{"formula": "intermetallic VRu2Ga", "sg": "Fm-3m", "xc": "PBEsol+DMFT", "electronic heat capacity coefficient γ [mJ/(mol K²)]": 2.084}
{"formula": "intermetallic Ba2CoIr3Cu2", "sg": "Pm", "xc": "PBEsol+DMFT", "electronic heat capacity coefficient γ [mJ/(mol K²)]": 72.632}
{"formula": "Th2S3-type Ti2O3", "lab value": "Ti2O3 (R-3c): heat capacity 23.27 cal/(mol K) (298 K)", "xc": "a learned potential, quasi-harmonic to first order, at constant pressure, without any electrons' part, on a structure that the potential relaxed and DFT didn't", "heat capacity at constant pressure at 300 K by a learned potential [J/(mol K)]": 89.0}
{"formula": "intermetallic Ca2PtZn2", "sg": "C2/m", "xc": "DFT (r2SCAN)", "energy above hull [meV/atom]": 25, "cohesive energy [eV/atom]": 3.17, "states at Fermi level [per eV per atom]": 0.54, "unenhanced Sommerfeld coefficient [mJ/(mol K²)]": 6.40, "density [g/cm³]": 5.99, "formation energy with spin-orbit coupling [eV/atom]": -0.600}
{"formula": "intermetallic La5Cu4AuAl15", "sg": "I4mm", "xc": "DFT (r2SCAN)", "energy above hull [meV/atom]": 2, "cohesive energy [eV/atom]": 4.25, "states at Fermi level [per eV per atom]": 0.26, "unenhanced Sommerfeld coefficient [mJ/(mol K²)]": 15.5, "density [g/cm³]": 5.19, "formation energy with spin-orbit coupling [eV/atom]": -0.558}
{"formula": "intermetallic LaNbGa", "sg": "P4/nmm", "xc": "DFT (r2SCAN)", "energy above hull [meV/atom]": 109, "cohesive energy [eV/atom]": 4.75, "states at Fermi level [per eV per atom]": 0.56, "unenhanced Sommerfeld coefficient [mJ/(mol K²)]": 3.96, "density [g/cm³]": 6.74}
{"formula": "V3MoAl2C2", "sg": "P3m1", "xc": "PBEsol+DMFT", "electronic heat capacity coefficient γ [mJ/(mol K²)]": 12.688}
{"formula": "ZrO2", "sg": "P42/nmc", "lab value": "ZrO2 (baddeleyite, P21/c): standard entropy 12.12 cal/(mol K) (298.15 K)", "xc": "DFT (r2SCAN)", "entropy at 298.15 K [J/(mol K)]": 54.60}
{"formula": "Gd2Si2O7", "sg": "C2/m", "xc": "DFT (r2SCAN)", "isochoric heat capacity (50 K) [J/(mol K)]": 33, "isochoric heat capacity (100 K) [J/(mol K)]": 81, "isochoric heat capacity (200 K) [J/(mol K)]": 150, "isochoric heat capacity (298 K) [J/(mol K)]": 190, "isochoric heat capacity (600 K) [J/(mol K)]": 243, "isochoric heat capacity (1000 K) [J/(mol K)]": 262}
{"formula": "yttrium palladium arsenide (Y2Pd12As7)", "sg": "P-3", "xc": "DFT (r2SCAN)", "energy above hull [meV/atom]": 10, "cohesive energy [eV/atom]": 4.33, "states at Fermi level [per eV per atom]": 0.49, "unenhanced Sommerfeld coefficient [mJ/(mol K²)]": 24.4, "density [g/cm³]": 9.28}
{"formula": "lanthanum telluride (La2Te)", "sg": "I4/mmm", "xc": "r2SCAN+rVV10", "energy above hull [meV/atom]": 0.0, "cohesive energy [eV/atom]": 4.89, "states at Fermi level [per eV per atom]": 0.88, "unenhanced Sommerfeld coefficient [mJ/(mol K²)]": 6.21, "density [g/cm³]": 7.07, "formation energy with spin-orbit coupling [eV/atom]": -1.231}
{"formula": "zirconium chromium germanide (ZrCr3Ge2)", "sg": "P63/mmc", "xc": "DFT (r2SCAN)", "energy above hull [meV/atom]": 91, "cohesive energy [eV/atom]": 4.22, "states at Fermi level [per eV per atom]": 0.41, "unenhanced Sommerfeld coefficient [mJ/(mol K²)]": 5.76, "density [g/cm³]": 6.94}